| Crystal | Space group | Case | Functional | Remark | Result |
|---|---|---|---|---|---|
| A15 Nb3Pt | - | - | r2SCAN | - | rms displacement along one axis at 298 K (Nb) 0.073 Å; rms displacement along one axis at 298 K (Pt) 0.083 Å |
| amorphous O-Hf-Si (16.7 at.% Hf and 16.7 at.% Si, balance O) | - | Li at an interstitial site (Li(i)), mean over sites | HSE06 | this method failed its lab check; a learned potential made the glass; the carrier often lies away from the defect | transition level above valence band (+1/0) 5.08 eV; transition level below conduction band (+1/0) 0.86 eV |
| Mg1 Pt2 Sr1 Zn1 | #119 | - | r2SCAN | - | shear modulus 30.1 GPa; Young's modulus 81.0 GPa; Poisson ratio 0.35; density 9.20 g/cm³; hydrostatic bulk modulus 85.7 GPa; universal anisotropy index 0.19 |
| Ca3Ge4 | P63/m | Si on Ge's site, site 2d at 2/3 1/3 0.25, in the growth that favours it most | r2SCAN with HSE06 band edges | - | formation energy with Fermi level in mid gap -0.07 eV |
| Ag2 Ge1 S2 Se2 Zn1 | #42 | - | r2SCAN0 | - | calculated band gap 2.04 eV |
| In2 Mg1 Ni2 | #164 | - | r2SCAN | - | plasma frequency 5.65 eV; rms Fermi velocity 7.08 ×10⁵ m/s; resistivity times mean free path 11.0 ×10⁻¹⁶ Ω m²; lowest plasma frequency 5.62 eV; highest plasma frequency 5.72 eV; resistivity times mean free path along best axis 11.0 ×10⁻¹⁶ Ω m² |
| MgSn2O3 | Pnma | at 600 K | r2SCAN | - | lattice thermal conductivity (a) 1.5 W/(m K); lattice thermal conductivity (b) 3.0 W/(m K); lattice thermal conductivity (c) 1.6 W/(m K) |
| LaIn0.75Ga0.25O3/KNbO3 heterojunction on LaIn0.75Ga0.25O3(001) | - | - | a dielectric-dependent hybrid+SOC | - | hole barrier from the first layer into the second -0.161 eV; calculated first layer's gap 4.912 eV; calculated second layer's gap 2.751 eV |
| K1 Mn1 Se2 | #119 | - | LDA | - | magnetic moment 1.00 μB/atom |
| scolecite (CaAl2Si3O10·3H2O) | - | - | r2SCAN | - | electron density of states mass 0.51 m_e; effective density of conduction states at 300 K 9.2e+18 per cm³; distance to the next conduction band 1.62 eV; hole mass 10 m_e; hole density of states mass 12 m_e; effective density of valence states at 300 K 1e+21 per cm³ |
| amorphous In0.31Zn0.27Sn0.23Si0.19O1.57 | - | - | r2SCAN with HSE06's shift | a learned potential made the glass | refractive index at 633 nm 1.941 |
| cubic CaO(100)/TiO2(100) (P42/mnm) interface | - | - | r2SCAN+rVV10 with HSE06 band edges | - | valence offset (film less substrate) 2.22 eV; conduction offset (film less substrate) 4.15 eV |